Simulation summary

indium(II) selenide (InSe) (space group C2/m, No. 12) | r2SCAN+rVV10 and r2SCAN | Froehlich coupling parameter of the electron polaron 0.654 | polaron binding energy for electrons 15 meV | polaron effective mass m*p (electron) 0.27 mₑ | hole Fröhlich coupling constant 1.11 | hole polaron binding energy 26 meV | polaron mass for holes 0.54 mₑ
potassium magnesium trichloride (KMgCl₃) (space group P4/mbm, No. 127) | r²SCAN | Froehlich coupling parameter of the electron polaron 4.13 | polaron binding energy for electrons 122 meV | polaron effective mass m*p (electron) 1.1 mₑ | hole Fröhlich coupling constant 8.62 | effective longitudinal optical phonon frequency 28 meV
half-Heusler TiNiSn (space group F-43m) | r²SCAN | Froehlich coupling parameter of the electron polaron 0.215 | polaron binding energy for electrons 7.7 meV | polaron effective mass m*p (electron) 0.86 mₑ | hole Fröhlich coupling constant 0.279 | hole polaron binding energy 10 meV
tetragonal sodium tetrathiophosphate | r²SCAN | Froehlich coupling parameter of the electron polaron 2.91 | polaron binding energy for electrons 81 meV | polaron effective mass m*p (electron) 1.1 mₑ | hole Fröhlich coupling constant 3.98 | hole polaron binding energy 112 meV | polaron mass for holes 3.2 mₑ
MgPtTeO₆ (space group P-31c, No. 163) | r²SCAN | Froehlich coupling parameter of the electron polaron 2.02 | polaron binding energy for electrons 133 meV | polaron effective mass m*p (electron) 1.9 mₑ | effective longitudinal optical phonon frequency 64 meV
MgZn2As2 (space group P-3m1) | r²SCAN | Froehlich coupling parameter of the electron polaron 0.422 | polaron binding energy for electrons 13 meV | polaron effective mass m*p (electron) 0.20 mₑ | hole Fröhlich coupling constant 0.744 | hole polaron binding energy 23 meV | polaron mass for holes 0.93 mₑ
IrF3 (space group R-3c) | r²SCAN | Froehlich coupling parameter of the electron polaron 1.10 | polaron binding energy for electrons 82 meV | polaron effective mass m*p (electron) 4.1 mₑ | hole Fröhlich coupling constant 0.844 | hole polaron binding energy 63 meV | polaron mass for holes 2.8 mₑ
GaC₄N₂H₄Cl₃ (space group C2/c, No. 15) | r2SCAN+rVV10 and r2SCAN | Froehlich coupling parameter of the electron polaron 5.85 | effective longitudinal optical phonon frequency 27 meV
Ba₂Sr₂As₂O (space group I4/mmm, No. 139) | r2SCAN+rVV10 and r2SCAN | Froehlich coupling parameter of the electron polaron 1.31 | polaron binding energy for electrons 32 meV | polaron effective mass m*p (electron) 0.32 mₑ | hole Fröhlich coupling constant 1.60 | hole polaron binding energy 39 meV | polaron mass for holes 0.52 mₑ
ZrRuTe (space group F-43m) | r²SCAN | Froehlich coupling parameter of the electron polaron 0.355 | polaron binding energy for electrons 12 meV | polaron effective mass m*p (electron) 0.51 mₑ | hole Fröhlich coupling constant 0.439 | hole polaron binding energy 15 meV | polaron mass for holes 0.79 mₑ
SnB2O3F2 (space group P31m) | r²SCAN | Froehlich coupling parameter of the electron polaron 3.91 | polaron binding energy for electrons 234 meV | polaron effective mass m*p (electron) 2.9 mₑ | hole Fröhlich coupling constant 4.74 | hole polaron binding energy 287 meV | polaron mass for holes 6.5 mₑ
TlTbS₂ (space group R-3m, No. 166) | r2SCAN+rVV10 and r2SCAN | Froehlich coupling parameter of the electron polaron 2.35 | polaron binding energy for electrons 69 meV | polaron effective mass m*p (electron) 1.6 mₑ | hole Fröhlich coupling constant 1.40 | hole polaron binding energy 41 meV | polaron mass for holes 0.45 mₑ